DFT results

NaRaCuF6 (P312) was studied in r²SCAN, where its volume of the conventional unit cell (Z = 1) equals 149.0 Å³.
Within r²SCAN, CsCoO2 (Cc) is found to have a volume of the conventional unit cell of 572.2 Å³ and a number of formula units Z of 8.
NiErO₂ (No. 166) was studied in MACE-MPA-0 (machine-learned potential) (remark: not the ground state), where its volume of the conventional unit cell (hexagonal axes) equals 191.1 Å³ and its number of formula units Z equals 3.
LaNiPt3Ga6 (P-6m2) was studied in HSE06, where its volume of the conventional unit cell equals 183.2 Å³ and its number of formula units Z equals 1.
Zr₂HfO₃ (No. 190) was studied in r²SCAN, where its volume of the conventional unit cell equals 152.4 Å³ and its number of formula units Z equals 2.
ZrSnS₃Se (No. 8) was studied in r2SCAN+D3(BJ), where its volume of the conventional unit cell (Z = 2) equals 287.6 Å³.
Within r²SCAN, Zn₂AuGd (No. 225) is found to have a volume of the conventional unit cell (16 atoms) of 290.4 Å³.
Within r2SCAN+rVV10, C₁₉H₁₅F₃N₂ (No. 2) is found to have a volume of the conventional unit cell of 755.0 Å³, a number of atoms in the cell of 78 and a volume per atom of 9.680 Å³.
Within GFN1-xTB (tight binding), GeSi₇C₈ (No. 160) is found to have a volume of the conventional unit cell (hexagonal axes) of 547.1 Å³, a number of formula units Z of 3 and a volume per atom of 11.40 Å³.
L12 Rh₃Ti was studied in BEEF-vdW, where its volume of the conventional unit cell (Z = 1) equals 57.65 Å³.
Within r²SCAN, ZnPdLa (No. 194) is found to have a volume of the conventional unit cell (Z = 2) of 135.1 Å³.
YSbSe₄ (No. 8) was studied in r2SCAN+rVV10, where its volume of the conventional unit cell equals 324.4 Å³, its number of formula units Z equals 2 and its volume per atom equals 27.03 Å³.
HgInS (No. 123) was studied in PBE, where its volume of the conventional unit cell equals 87.94 Å³ and its number of formula units Z equals 1.
CrMnSbO6 (P42nm) was studied in PBE+U, where its volume of the conventional unit cell equals 193.5 Å³ and its number of formula units Z equals 2.
Within r²SCAN, Pt₃Rh₅ (No. 65) is found to have a volume of the conventional unit cell of 228.8 Å³ and a number of atoms in the cell of 16.
Pb₃GeSe₄ (No. 123) was studied in HISS, where its volume of the conventional unit cell equals 220.5 Å³ and its number of atoms in the cell equals 8.